DFT-r2SCAN predicts that Ca2 Ga7 Rh1 (P$\bar{4}$m2) has an Im ε$_{inter}$ at ħω = 3 eV of 14 and an Im ε$_{inter}$ at ħω = 5 eV of 6.9.

r2SCAN with HSE06 band edges predicts that ZrRuSi on top of SiGe(001) (remark: this method failed its lab check) has an n-type Schottky barrier of 0.24 eV and a p-type Schottky barrier of 0.79 eV.

DFT-r2SCAN predicts that Pt1 Ta2 Ti2 (I4/mmm) has a spectral width of the hyperbolic regime of 0.00 eV and a mean ε2 over 800–2500 nm (interband only, no Drude term) of 52.

DFT-r2SCAN predicts that rhombohedral perovskite potassium metaniobate (-2% isotropic strain within the (0001) plane) has a lowest optical phonon frequency at Γ (imaginary shown as negative) of 179.1 cm-1, a one-third of the trace of the high-frequency dielectric tensor of 5.013, a long-wavelength refractive index n$_∞$ averaged over polarisation directions of 2.239 and a birefringence (n$_e$ − n$_o$) of -0.054. Experimentally, unstrained KNbO3 (Amm2) has an electronic permittivity of 4.69, a refractive index of 2.3 and a size of the birefringence of 0.1478 (single crystal).

r2SCAN+rVV10 gives Ti$_2$N(210) deposited on PaAs(100) a work of separation (WoS) of 2.71 J/m2, a shortest film–substrate distance of 2.59 Å and an interfacial contact potential of 0.66 eV.

DFT-HSE06 predicts that Cs1 Cu3 S2 (C2/m) (remark: without LO-TO splitting) has a highest optical phonon frequency at Γ of 313 cm-1.

DFT-r2SCAN predicts that Al4 O8 Sn1 (C2/m) has a volume of 10.4 Å³/atom.

DFT-r2SCAN gives Sr2YPd4Sb3 (P-4m2) an Y 4d orbital occupancy per atom of 2.1, an occupied Y 4d band center relative to the Fermi level of -2.69 eV, a Pd 4d orbital occupancy per atom of 9.4, an occupied Pd 4d band center relative to the Fermi level of -3.24 eV, a Sb 5s orbital occupancy per atom of 1.6 and an occupied Sb 5s band center relative to the Fermi level of -9.88 eV.

DFT-r2SCAN gives the (0001) Ba3 Bi2 Ca1 O9 surface (P$\bar{3}$m1) (top layer a half-occupied layer of Ca, then Ba, from the bulk band edges) a valence band maximum below the vacuum level of 3.65 eV.

r2SCAN+rVV10 with HSE06 band edges predicts that cubic LaAlO$_3$(110) with a SrBi$_2$Ta$_2$O$_9$(100) overlayer has a valence band offset (film relative to the substrate) of 0.40 eV and a conduction band offset (film relative to the substrate) of -0.73 eV.

r2SCAN with HSE06 band edges gives a silicon-on-beryllium antisite defect in As4 Be2 Si1 Sn1 (I$\bar{4}$) (lattice site 2a (0 0 0), growth environment most favourable for its incorporation) (remark: further charges may be stable) a defect formation energy with E$_F$ halfway between the VBM and CBM of 1.20 eV.

SevenNet-0 (machine-learned potential) predicts that Ag5 Sc1 (F$\bar{4}$3m) has a heat of formation of -0.10 eV per atom.

DFT-r2SCAN predicts that N3 Ti4 (C2/m) has an unscreened Drude plasma frequency ħω_p of 3.66 eV, a smallest principal Drude plasma energy ħω_p of 3.28 eV, a lowest-energy plasmon of 14.74 eV, a solar absorptivity of the opaque material of 45 %, a T$_{vis}$ of a 10 nm film of 25 % and a spectral width of the hyperbolic regime of 0.00 eV.

r2SCAN+U gives PuTa6Cl18 (R-3) a tantalum electric field gradient (V$_{zz}$) of -16.4 ×10²¹ V/m², a Ta quadrupolar asymmetry parameter η$_Q$ of 0.01, an absolute value of the nuclear quadrupole coupling constant of tantalum of 1259 MHz and a position of the highest-frequency peak in the tantalum NQR spectrum of 270 MHz.

r2SCAN+rVV10 gives C2/m Nb2Se(001) on P63/mmc Mg(0001) a work of separation (WoS) of 1.06 J/m2, a shortest film–substrate distance of 2.63 Å and an interfacial contact potential of -0.226 eV.

DFT-PBEsol predicts that Co1 Cu4 Ta1 (F$\bar{4}$3m) (remark: without LO-TO splitting) has a highest optical phonon frequency at Γ of 424 cm-1.

DFT-r2SCAN predicts that Ag3 Au1 La2 (Pmm2) (at 4 GPa) has a lowest optical phonon frequency at Γ (imaginary shown as negative) of 55.61 cm-1.

r2SCAN with HSE06 band edges predicts that HfO$_2$ with a PtSi$_3$ metal gate (remark: a learned potential made the glass; doubtful) has a p-type Schottky barrier of 4.07 eV.

DFT-r2SCAN gives Al1 La1 Mg11 (C2/m) a B$_0$ of 43 GPa.

r2SCAN+rVV10 gives Ge–Sb–Te–Se glass (11 at.% Ge, 43 at.% Sb, 21 at.% Te and 25 at.% Se) (remark: a learned potential made the glass; its conductivities tend to be high) a Cahill-Pohl minimum thermal conductivity at room temperature of 0.27 W/(m K), a high-temperature minimum thermal conductivity (Cahill model) of 0.28 W/(m K), a longitudinal sound velocity of 2.40 km/s and a transverse sound velocity of 1.30 km/s.

DFT-r2SCAN predicts that Hf1 La2 O5 (Pnma) has a constant-volume specific heat capacity at 298 K of 0.305 J/g·K.

MEAM (force field) gives Fe1 Ni4 (I4/m) a G$_{VRH}$ of 83.67 GPa, a VRH Young's modulus of 217.5 GPa, a ν (Hill average) of 0.300, a longitudinal wave speed c$_L$ in a polycrystal of 5.824 km/s, an aggregate shear-wave velocity V$_S$ of 3.115 km/s and a Debye temperature from elastic constants of 463.1 K.

DFT-r2SCAN predicts that ThCr2Si2-type BaRh$_2$As$_2$ (I4/mmm) has a N_5d(E$_F$) of Ba in states/(eV·Ba atom) of 0.68, a N_4d(E$_F$) of Rh in states/(eV·Rh atom) of 0.74, a N_4s(E$_F$) of As in states/(eV·As atom) of 0.037 and a N_4p(E$_F$) of As in states/(eV·As atom) of 0.41.

MACE-MPA-0 (machine-learned potential) gives In1 Ni1 Y2 (P4/mmm) (remark: without LO-TO splitting) a highest optical phonon frequency at Γ of 145 cm-1.